Simulation summary

| Crystal | Symmetry | Method | Result |
|---|---|---|---|
| trigonal Mo2C | P-31m | GAM | volume of the unit cell 109.9 Å³; number of formula units Z 3 |
| YFeSn3 | Cmmm | r²SCAN | volume of the unit cell 482.0 Å³; number of formula units Z 4; volume per atom 24.10 Å³ |
| tetragonal InNi2Er5 | I4/mcm | r²SCAN | volume of the unit cell 755.2 Å³; number of atoms in the cell 32; volume per atom 23.60 Å³ |
| tetragonal Mg2CaH6 | P4/mmm | r²SCAN | volume of the unit cell 105.6 Å³; number of formula units Z 1 |